Calculations on InSb [Pa-3] with PET-OMat-S (machine-learned potential) yield a cell volume of 528.0 Å³ and a number of formula units Z of 8.

With r2SCAN-L, we obtain for Mg2CdZnSe4 [Amm2] a conventional cell volume of 414.9 Å³, a number of formula units Z of 2 and a volume per atom of 25.93 Å³.

Calculations on MgPd₆In [P4/mmm] with r²SCAN yield a unit cell volume (8 atoms) of 124.7 Å³.

With SevenNet-0 (machine-learned potential), we obtain for WNbGe2Si2 [Cm] a volume of the unit cell of 182.5 Å³, a number of atoms in the cell of 12 and a volume per atom of 15.21 Å³.

With LDA, we obtain for Ge₂SSe [P4/mmm] a unit-cell volume of 82.18 Å³, a number of formula units Z of 1 and a volume per atom of 20.55 Å³.

Calculations on BaPd₄Al₂Si₂ [P4/mmm] with r²SCAN yield a unit cell volume of 155.9 Å³, a number of atoms in the cell of 9 and a volume per atom of 17.32 Å³.

With PET-OMat-S (machine-learned potential), we obtain for TiCoNiZn [F222] a cell volume of 198.4 Å³, a number of formula units Z of 4 and a volume per atom of 12.40 Å³.

Calculations on In₄Al₄S₃Se₅ [Pm] with PET-OMAD-S+D3(BJ) (machine-learned potential) yield a cell volume of 389.4 Å³ and a number of formula units Z of 1.